Q: What does r2SCAN+rVV10 give for Gd6NiTe2 (P-62m)?
A: The vibrational entropy S_vib at T = 50 K is 72.9 J/(mol K), the vibrational entropy S_vib at T = 100 K is 184.5 J/(mol K), the vibrational entropy S_vib at T = 200 K is 327.6 J/(mol K), the vibrational entropy S_vib at T = 298 K is 414.0 J/(mol K), the vibrational entropy S_vib at T = 600 K is 569.7 J/(mol K) and the vibrational entropy S_vib at T = 1000 K is 684.0 J/(mol K).

Task: estimate the r2SCAN+U+rVV10 result for Mn2PdO6 (P-31m).
Answer: vibrational entropy S_vib at T = 50 K 6.3 J/(mol K), vibrational entropy S_vib at T = 100 K 23.4 J/(mol K), vibrational entropy S_vib at T = 200 K 72.9 J/(mol K), vibrational entropy S_vib at T = 298 K 126.0 J/(mol K), vibrational entropy S_vib at T = 600 K 253.8 J/(mol K) and vibrational entropy S_vib at T = 1000 K 360.9 J/(mol K)

Task: estimate the r2SCAN result for Cu3TeS3Cl (R3m).
Answer: vibrational entropy S_vib at T = 50 K 44.8 J/(mol K), vibrational entropy S_vib at T = 100 K 112.0 J/(mol K), vibrational entropy S_vib at T = 200 K 216.8 J/(mol K), vibrational entropy S_vib at T = 298 K 288.0 J/(mol K), vibrational entropy S_vib at T = 600 K 422.4 J/(mol K) and vibrational entropy S_vib at T = 1000 K 523.2 J/(mol K)

Task: estimate the r2SCAN result for Ni2NbAl (Fm-3m).
Answer: vibrational entropy S_vib at T = 50 K 15.6 J/(mol K), vibrational entropy S_vib at T = 100 K 46.8 J/(mol K), vibrational entropy S_vib at T = 200 K 98.4 J/(mol K), vibrational entropy S_vib at T = 298 K 134.4 J/(mol K), vibrational entropy S_vib at T = 600 K 201.2 J/(mol K) and vibrational entropy S_vib at T = 1000 K 251.6 J/(mol K)

Q: What does r2SCAN+U give for SrMo3O6(PO4)2 (P21/m)?
A: The vibrational entropy S_vib at T = 50 K is 30 J/(mol K), the vibrational entropy S_vib at T = 100 K is 102 J/(mol K), the vibrational entropy S_vib at T = 200 K is 250 J/(mol K), the vibrational entropy S_vib at T = 298 K is 372 J/(mol K), the vibrational entropy S_vib at T = 600 K is 648 J/(mol K) and the vibrational entropy S_vib at T = 1000 K is 884 J/(mol K).

Task: estimate the r2SCAN result for NbPd2 (Immm).
Answer: vibrational entropy S_vib at T = 50 K 8.4 J/(mol K), vibrational entropy S_vib at T = 100 K 33.6 J/(mol K), vibrational entropy S_vib at T = 200 K 75.6 J/(mol K), vibrational entropy S_vib at T = 298 K 103.2 J/(mol K), vibrational entropy S_vib at T = 600 K 154.5 J/(mol K) and vibrational entropy S_vib at T = 1000 K 192.3 J/(mol K)

Q: What does r2SCAN give for Z phase (CrNbN)?
A: The vibrational entropy S_vib at T = 50 K is 1.5 J/(mol K), the vibrational entropy S_vib at T = 100 K is 11.1 J/(mol K), the vibrational entropy S_vib at T = 200 K is 36.3 J/(mol K), the vibrational entropy S_vib at T = 298 K is 57.6 J/(mol K), the vibrational entropy S_vib at T = 600 K is 103.5 J/(mol K) and the vibrational entropy S_vib at T = 1000 K is 140.1 J/(mol K).

Q: What does r2SCAN give for Co2B (I4/mcm)?
A: The vibrational entropy S_vib at T = 50 K is 1.5 J/(mol K), the vibrational entropy S_vib at T = 100 K is 11.1 J/(mol K), the vibrational entropy S_vib at T = 200 K is 36.6 J/(mol K), the vibrational entropy S_vib at T = 298 K is 58.8 J/(mol K), the vibrational entropy S_vib at T = 600 K is 105.3 J/(mol K) and the vibrational entropy S_vib at T = 1000 K is 142.2 J/(mol K).
When it is measured, the standard entropy is 59.9 J/(mol K) (298 K).

Task: estimate the r2SCAN result for α-quartz GeO2 (P3121).
Answer: vibrational entropy S_vib at T = 50 K 4.8 J/(mol K), vibrational entropy S_vib at T = 100 K 15.9 J/(mol K), vibrational entropy S_vib at T = 200 K 37.8 J/(mol K), vibrational entropy S_vib at T = 298 K 56.7 J/(mol K), vibrational entropy S_vib at T = 600 K 98.7 J/(mol K) and vibrational entropy S_vib at T = 1000 K 134.1 J/(mol K)
Measurements on it find a standard entropy of 55 J/(mol K) (β, trigonal).

Q: What does r2SCAN give for K2PaF7 (C2/c)?
A: The vibrational entropy S_vib at T = 50 K is 32 J/(mol K), the vibrational entropy S_vib at T = 100 K is 95 J/(mol K), the vibrational entropy S_vib at T = 200 K is 207 J/(mol K), the vibrational entropy S_vib at T = 298 K is 291 J/(mol K), the vibrational entropy S_vib at T = 600 K is 454 J/(mol K) and the vibrational entropy S_vib at T = 1000 K is 579 J/(mol K).

Q: What does r2SCAN+rVV10 give for MnZrTe3 (P21/m)?
A: The vibrational entropy S_vib at T = 50 K is 28.0 J/(mol K), the vibrational entropy S_vib at T = 100 K is 81.0 J/(mol K), the vibrational entropy S_vib at T = 200 K is 155.5 J/(mol K), the vibrational entropy S_vib at T = 298 K is 203.0 J/(mol K), the vibrational entropy S_vib at T = 600 K is 289.0 J/(mol K) and the vibrational entropy S_vib at T = 1000 K is 352.5 J/(mol K).

Q: What does r2SCAN+U+rVV10 give for TlFeBr3 (Pnma)?
A: The vibrational entropy S_vib at T = 50 K is 50.0 J/(mol K), the vibrational entropy S_vib at T = 100 K is 110.5 J/(mol K), the vibrational entropy S_vib at T = 200 K is 188.5 J/(mol K), the vibrational entropy S_vib at T = 298 K is 236.5 J/(mol K), the vibrational entropy S_vib at T = 600 K is 322.5 J/(mol K) and the vibrational entropy S_vib at T = 1000 K is 386.0 J/(mol K).

Task: estimate the r2SCAN result for Li3AlSiO5 (Pna21).
Answer: vibrational entropy S_vib at T = 50 K 3 J/(mol K), vibrational entropy S_vib at T = 100 K 19 J/(mol K), vibrational entropy S_vib at T = 200 K 72 J/(mol K), vibrational entropy S_vib at T = 298 K 127 J/(mol K), vibrational entropy S_vib at T = 600 K 263 J/(mol K) and vibrational entropy S_vib at T = 1000 K 381 J/(mol K)

Task: estimate the r2SCAN+U result for PbCo2(HPO3)3 (Cm).
Answer: vibrational entropy S_vib at T = 50 K 34 J/(mol K), vibrational entropy S_vib at T = 100 K 99 J/(mol K), vibrational entropy S_vib at T = 200 K 225 J/(mol K), vibrational entropy S_vib at T = 298 K 324 J/(mol K), vibrational entropy S_vib at T = 600 K 549 J/(mol K) and vibrational entropy S_vib at T = 1000 K 747 J/(mol K)

Task: estimate the r2SCAN result for Ag2NiGeS4 (P1).
Answer: vibrational entropy S_vib at T = 50 K 48.0 J/(mol K), vibrational entropy S_vib at T = 100 K 108.8 J/(mol K), vibrational entropy S_vib at T = 200 K 207.2 J/(mol K), vibrational entropy S_vib at T = 298 K 276.8 J/(mol K), vibrational entropy S_vib at T = 600 K 409.6 J/(mol K) and vibrational entropy S_vib at T = 1000 K 509.6 J/(mol K)

Q: What does r2SCAN+U give for CoFeTa4O12 (Cmmm)?
A: The vibrational entropy S_vib at T = 50 K is 29 J/(mol K), the vibrational entropy S_vib at T = 100 K is 94 J/(mol K), the vibrational entropy S_vib at T = 200 K is 236 J/(mol K), the vibrational entropy S_vib at T = 298 K is 358 J/(mol K), the vibrational entropy S_vib at T = 600 K is 628 J/(mol K) and the vibrational entropy S_vib at T = 1000 K is 846 J/(mol K).

Q: What does r2SCAN give for KMoO2(AsO4) (Pnma)?
A: The vibrational entropy S_vib at T = 50 K is 17.1 J/(mol K), the vibrational entropy S_vib at T = 100 K is 55.8 J/(mol K), the vibrational entropy S_vib at T = 200 K is 129.6 J/(mol K), the vibrational entropy S_vib at T = 298 K is 189.9 J/(mol K), the vibrational entropy S_vib at T = 600 K is 320.4 J/(mol K) and the vibrational entropy S_vib at T = 1000 K is 428.4 J/(mol K).

Task: estimate the r2SCAN+rVV10 result for BaTe2F10 (C2/c).
Answer: vibrational entropy S_vib at T = 50 K 46 J/(mol K), vibrational entropy S_vib at T = 100 K 126 J/(mol K), vibrational entropy S_vib at T = 200 K 263 J/(mol K), vibrational entropy S_vib at T = 298 K 365 J/(mol K), vibrational entropy S_vib at T = 600 K 573 J/(mol K) and vibrational entropy S_vib at T = 1000 K 734 J/(mol K)

Q: What does r2SCAN give for C15 ZrCo2?
A: The vibrational entropy S_vib at T = 50 K is 7.2 J/(mol K), the vibrational entropy S_vib at T = 100 K is 27.6 J/(mol K), the vibrational entropy S_vib at T = 200 K is 66.0 J/(mol K), the vibrational entropy S_vib at T = 298 K is 92.7 J/(mol K), the vibrational entropy S_vib at T = 600 K is 143.1 J/(mol K) and the vibrational entropy S_vib at T = 1000 K is 180.9 J/(mol K).

Q: What does r2SCAN give for Nb10Ga6C (P-31m)?
A: The vibrational entropy S_vib at T = 50 K is 32 J/(mol K), the vibrational entropy S_vib at T = 100 K is 141 J/(mol K), the vibrational entropy S_vib at T = 200 K is 347 J/(mol K), the vibrational entropy S_vib at T = 298 K is 495 J/(mol K), the vibrational entropy S_vib at T = 600 K is 777 J/(mol K) and the vibrational entropy S_vib at T = 1000 K is 991 J/(mol K).

Q: What does r2SCAN+rVV10 give for Cs2LiNbS4 (P-1)?
A: The vibrational entropy S_vib at T = 50 K is 58.4 J/(mol K), the vibrational entropy S_vib at T = 100 K is 129.6 J/(mol K), the vibrational entropy S_vib at T = 200 K is 230.4 J/(mol K), the vibrational entropy S_vib at T = 298 K is 300.0 J/(mol K), the vibrational entropy S_vib at T = 600 K is 432.0 J/(mol K) and the vibrational entropy S_vib at T = 1000 K is 532.0 J/(mol K).

Task: estimate the r2SCAN+rVV10 result for CuMnIn2Te4 (I-42m).
Answer: vibrational entropy S_vib at T = 50 K 84.0 J/(mol K), vibrational entropy S_vib at T = 100 K 176.0 J/(mol K), vibrational entropy S_vib at T = 200 K 298.4 J/(mol K), vibrational entropy S_vib at T = 298 K 374.4 J/(mol K), vibrational entropy S_vib at T = 600 K 512.0 J/(mol K) and vibrational entropy S_vib at T = 1000 K 613.6 J/(mol K)

Task: estimate the r2SCAN result for AgCu2TaS4 (P-42m).
Answer: vibrational entropy S_vib at T = 50 K 39.2 J/(mol K), vibrational entropy S_vib at T = 100 K 97.6 J/(mol K), vibrational entropy S_vib at T = 200 K 194.4 J/(mol K), vibrational entropy S_vib at T = 298 K 263.2 J/(mol K), vibrational entropy S_vib at T = 600 K 396.0 J/(mol K) and vibrational entropy S_vib at T = 1000 K 496.0 J/(mol K)

Task: estimate the r2SCAN+rVV10 result for Ba2LaInS5 (Cmc21).
Answer: vibrational entropy S_vib at T = 50 K 45.0 J/(mol K), vibrational entropy S_vib at T = 100 K 120.6 J/(mol K), vibrational entropy S_vib at T = 200 K 241.2 J/(mol K), vibrational entropy S_vib at T = 298 K 323.1 J/(mol K), vibrational entropy S_vib at T = 600 K 475.2 J/(mol K) and vibrational entropy S_vib at T = 1000 K 588.6 J/(mol K)

Q: What does r2SCAN give for YCuS2 (Pnma)?
A: The vibrational entropy S_vib at T = 50 K is 15.2 J/(mol K), the vibrational entropy S_vib at T = 100 K is 45.2 J/(mol K), the vibrational entropy S_vib at T = 200 K is 96.0 J/(mol K), the vibrational entropy S_vib at T = 298 K is 131.2 J/(mol K), the vibrational entropy S_vib at T = 600 K is 198.4 J/(mol K) and the vibrational entropy S_vib at T = 1000 K is 248.4 J/(mol K).

Q: What does r2SCAN give for MgInGaF6 (P312)?
A: The vibrational entropy S_vib at T = 50 K is 36.0 J/(mol K), the vibrational entropy S_vib at T = 100 K is 84.6 J/(mol K), the vibrational entropy S_vib at T = 200 K is 173.7 J/(mol K), the vibrational entropy S_vib at T = 298 K is 243.9 J/(mol K), the vibrational entropy S_vib at T = 600 K is 387.0 J/(mol K) and the vibrational entropy S_vib at T = 1000 K is 497.7 J/(mol K).

Task: estimate the r2SCAN result for Sr3Y2Ge3O12 (Ia-3d).
Answer: vibrational entropy S_vib at T = 50 K 24 J/(mol K), vibrational entropy S_vib at T = 100 K 100 J/(mol K), vibrational entropy S_vib at T = 200 K 266 J/(mol K), vibrational entropy S_vib at T = 298 K 406 J/(mol K), vibrational entropy S_vib at T = 600 K 708 J/(mol K) and vibrational entropy S_vib at T = 1000 K 952 J/(mol K)

Q: What does r2SCAN give for Sr2Zn2As3 (C2/m)?
A: The vibrational entropy S_vib at T = 50 K is 32.2 J/(mol K), the vibrational entropy S_vib at T = 100 K is 100.8 J/(mol K), the vibrational entropy S_vib at T = 200 K is 203.0 J/(mol K), the vibrational entropy S_vib at T = 298 K is 268.8 J/(mol K), the vibrational entropy S_vib at T = 600 K is 388.5 J/(mol K) and the vibrational entropy S_vib at T = 1000 K is 477.4 J/(mol K).

Task: estimate the r2SCAN+U result for orthorhombic DyCrO3.
Answer: vibrational entropy S_vib at T = 50 K 5.5 J/(mol K), vibrational entropy S_vib at T = 100 K 21.0 J/(mol K), vibrational entropy S_vib at T = 200 K 58.0 J/(mol K), vibrational entropy S_vib at T = 298 K 91.5 J/(mol K), vibrational entropy S_vib at T = 600 K 166.0 J/(mol K) and vibrational entropy S_vib at T = 1000 K 227.0 J/(mol K)

Task: estimate the r2SCAN result for ZrCuSi (Pnma).
Answer: vibrational entropy S_vib at T = 50 K 4.5 J/(mol K), vibrational entropy S_vib at T = 100 K 21.6 J/(mol K), vibrational entropy S_vib at T = 200 K 56.1 J/(mol K), vibrational entropy S_vib at T = 298 K 81.6 J/(mol K), vibrational entropy S_vib at T = 600 K 131.1 J/(mol K) and vibrational entropy S_vib at T = 1000 K 168.9 J/(mol K)

Q: What does r2SCAN give for NiSi2 (Cmce)?
A: The vibrational entropy S_vib at T = 50 K is 2.1 J/(mol K), the vibrational entropy S_vib at T = 100 K is 13.2 J/(mol K), the vibrational entropy S_vib at T = 200 K is 42.0 J/(mol K), the vibrational entropy S_vib at T = 298 K is 66.0 J/(mol K), the vibrational entropy S_vib at T = 600 K is 114.3 J/(mol K) and the vibrational entropy S_vib at T = 1000 K is 151.8 J/(mol K).
As measured, NiSi2 (Fm-3m) has a standard entropy of 65.3 J/(mol K) (298 K).

Task: estimate the r2SCAN result for Heusler Cu2TiIn.
Answer: vibrational entropy S_vib at T = 50 K 14.8 J/(mol K), vibrational entropy S_vib at T = 100 K 48.8 J/(mol K), vibrational entropy S_vib at T = 200 K 104.4 J/(mol K), vibrational entropy S_vib at T = 298 K 141.2 J/(mol K), vibrational entropy S_vib at T = 600 K 209.2 J/(mol K) and vibrational entropy S_vib at T = 1000 K 259.6 J/(mol K)